{"formula": "monoclinic KLaNiN2", "sg": "C2/m", "xc": "DFT (r2SCAN)", "remark": "the magnetic order is undecided", "M_tot per f.u. [μ_B]": 0.32}
{"formula": "SrNiGa2", "sg": "Cmcm", "xc": "DFT (r2SCAN)", "total spin moment [μB/formula unit]": 0.00}
{"formula": "Heusler Ni2VGa", "xc": "revPBE+D3", "total magnetic moment [μB per formula unit]": 0.00}
{"formula": "orthorhombic Mn2OSeI2", "sg": "Pmm2", "xc": "rev-vdW-DF2", "remark": "another spin order may be lower", "magnetic moment [μB per formula unit]": 8.16}
{"formula": "rhombohedral CoPt3", "sg": "R-3m", "xc": "DFT (PBEsol)", "net magnetic moment [μB/formula unit]": 2.81}
{"formula": "rhombohedral Sc3Ir5Ga2", "sg": "R-3m", "xc": "DFT (PBE)", "magnetic moment [μB/formula unit]": 0.00}
{"formula": "hexagonal LuPtGe", "sg": "P-6m2", "xc": "DFT (r2SCAN)", "total magnetic moment [μB per formula unit]": 0.00}
{"formula": "tetragonal niobium oxide phosphate (NbO(PO4))", "sg": "P4mm", "xc": "DFT (r2SCAN)", "M_tot [μB per formula unit]": 0.00}
{"formula": "trigonal Hf4Hg2CN2", "sg": "P-3m1", "xc": "r2SCAN+rVV10", "magnetic moment [μB per formula unit]": 0.00}
{"formula": "monoclinic LaBiZnO4", "sg": "Pc", "xc": "r2SCAN+rVV10", "magnetic moment per formula unit [μB]": 0.00}
{"formula": "orthorhombic SrHfN2", "sg": "Pna21", "xc": "DFT (r2SCAN)", "magnetic moment [μB per formula unit]": 0.00}
{"formula": "hexagonal NiCu", "sg": "P-6m2", "xc": "DFT (LDA)", "total spin moment [μB/formula unit]": 0.13}
{"formula": "rhombohedral Y2Ir7", "sg": "R-3m", "xc": "DFT (r2SCAN)", "magnetic moment [μB/formula unit]": 0.00}
{"formula": "cubic cobalt(II,III) sulfide (Co3S4)", "sg": "Fd-3m", "xc": "RPBE", "remark": "in its own antiferromagnetic order", "total magnetic moment [μB per formula unit]": 0.00}
{"formula": "rhombohedral Eu3Lu2Sb3O14", "sg": "R-3m", "xc": "DFT (r2SCAN)", "total magnetic moment per formula unit [μB]": 19.90}
{"formula": "Ca2WO5", "sg": "P21/c", "xc": "hybrid DFT (HSE06)", "net magnetic moment [μB per formula unit]": 0.00}
{"formula": "hexagonal Y9Mg4Co", "sg": "P63/mmc", "xc": "DFT (r2SCAN)", "net magnetic moment [μB per formula unit]": 1.40}
{"formula": "YMn2Ge2", "sg": "I4/mmm", "xc": "DFT (r2SCAN)", "magnetic moment per formula unit [μB]": 0.00}
{"formula": "monoclinic LiBi3S5", "sg": "C2/m", "xc": "r2SCAN+rVV10", "total spin moment per formula unit [μB]": 0.00}
{"formula": "cubic perovskite cesium europium trichloride", "xc": "r2SCAN+rVV10", "net magnetic moment [μB/formula unit]": 7.0}
{"formula": "MnZn3Te4", "sg": "P-42m", "xc": "WC", "total spin moment [μB per formula unit]": 0.00}
{"formula": "trigonal Mg2MnI6", "sg": "P-31m", "xc": "HISS", "remark": "other calculations of this phase find no net moment", "magnetic moment per formula unit [μB]": 5.00}
{"formula": "cubic TiCoPtAl", "sg": "F-43m", "xc": "vdW-DF-cx", "total spin moment [μB/formula unit]": 1.43}
{"formula": "InNbN2", "sg": "P63/mmc", "xc": "DFT (r2SCAN)", "net moment per formula unit [μB]": 0.00}